DFT (r2SCAN) gives Nb2WVO8 (Cmmm) (remark: not the ground state) a volume of the conventional unit cell (Z = 2) of 271.1 Å³.
r2SCAN+rVV10 predicts that KCuZnTe2 (Cm) has a unit cell volume (Z = 2) of 266.0 Å³.
DFT (LDA) gives InVNAs (P3m1) (remark: doubtful) a unit cell volume of 65.69 Å³ and a number of formula units Z of 1.
rMS-RPBEl gives PdAl2Se4 (I-42m) a cell volume V of 345.6 Å³ and a number of atoms in the cell of 14.
DFT-PBE predicts that TaVO5 (P4/nmm) has a unit cell volume of 188.1 Å³ and a number of atoms in the cell of 14.
r2SCAN+rVV10 predicts that palladium trichloride (C2/c) has a cell volume (32 atoms) of 705.3 Å³.
DFT (r2SCAN) gives Sr3Pd2 (R-3) a volume of the unit cell (hexagonal axes, Z = 9) of 1397 Å³.
PET-OMat-S (machine-learned potential) gives Ga3Al5N7P (P3m1) a unit cell volume (16 atoms) of 190.7 Å³.
DFT (r2SCAN) gives VGaO3 (R3c) a unit cell volume (hexagonal axes) of 300.0 Å³, a number of atoms in the cell of 30 and a volume per atom of 10.00 Å³.
r2SCAN+rVV10 predicts that CaAgZn (C2/m) has a cell volume of 257.4 Å³, a number of formula units Z of 4 and a volume per atom of 21.45 Å³.
DFT (r2SCAN) gives Sr2Pt6Ge3 (P-62m) a volume of the conventional unit cell (11 atoms) of 212.1 Å³ and a volume per atom of 19.28 Å³.
BLYP gives Al2NP (R-3m) a unit-cell volume (hexagonal axes) of 150.4 Å³ and a number of atoms in the cell of 12.
r2SCAN+D3(BJ) gives HfSnGe2O8 (Imm2) a volume of the conventional unit cell (24 atoms) of 258.9 Å³ and a volume per atom of 10.79 Å³.
PBE+D3 predicts that trigonal tellurium (P3121) has a unit cell volume of 99.41 Å³ and a number of atoms in the cell of 3.
DFT-PBEsol gives niobium digermanide (Fddd) a unit-cell volume of 383.1 Å³ and a number of formula units Z of 8.
RPBE predicts that phenacite-type germanium nitride has a volume of the unit cell (14 atoms) of 181.9 Å³.
PET-OMAD-S (machine-learned potential) predicts that Ba2CuO2Cl (R-3m) has a unit cell volume (hexagonal axes, Z = 3) of 440.8 Å³.
PET-OMat-S (machine-learned potential) gives chalcopyrite CuInSe2 (I-42d) a unit cell volume of 405.8 Å³ and a number of atoms in the cell of 16.
DFT (r2SCAN) gives V3Cu4 (I4/mmm) a cell volume (14 atoms) of 174.9 Å³.
r2SCAN+rVV10 gives TiTa2NbN4 (P2/m) a unit cell volume of 83.09 Å³, a number of atoms in the cell of 8 and a volume per atom of 10.39 Å³.
DFT-PBEsol predicts that Hf5AlSiC3 (R3m) has a volume of the conventional unit cell (hexagonal axes, Z = 3) of 451.3 Å³.
SevenNet-l3i5 (machine-learned potential) predicts that chalcopyrite silver indium sulfide (I-42d) has a unit cell volume (16 atoms) of 404.7 Å³ and a volume per atom of 25.29 Å³.
MACE-MPA-0 (machine-learned potential) predicts that Co3Ru2Si5 (C2/m) has a conventional cell volume (20 atoms) of 234.8 Å³.
DFT (LDA) gives Ti4Pt4Si3Ge (P-43m) a cell volume V of 197.1 Å³ and a number of formula units Z of 1.
DFT-PBEsol gives Ni3Pb2 (R-3m) a conventional cell volume (hexagonal axes, Z = 6) of 488.2 Å³.
DFT (r2SCAN) gives YAlC (Cmcm) a volume of the conventional unit cell (12 atoms) of 214.9 Å³.
MACE-MPA-0 (machine-learned potential) gives TaGe (P213) a unit cell volume of 132.7 Å³ and a number of formula units Z of 4.
hybrid DFT (HSE06) predicts that BaCaS2 (P63/mmc) has a unit cell volume of 219.6 Å³, a number of formula units Z of 2 and a volume per atom of 27.45 Å³.
hybrid DFT (HSE06) predicts that KRb3Ge2I8 (Amm2) has a unit cell volume (28 atoms) of 1269 Å³.
r2SCAN+rVV10 gives Sn5Ge3O8 (Cm) a volume of the conventional unit cell of 524.5 Å³, a number of atoms in the cell of 32 and a volume per atom of 16.39 Å³.
PBE+D3(BJ) predicts that MoAsI (Pnma) has a cell volume (12 atoms) of 265.9 Å³.
DFT (r2SCAN) gives Nb3Ni4 (I4/mmm) a cell volume V of 193.0 Å³, a number of formula units Z of 2 and a volume per atom of 13.78 Å³.